{"compound": "KCdCoCl5", "space_group": "C2/c, #15", "method": "r2SCAN+U+rVV10", "volume [Å³/atom]": 26}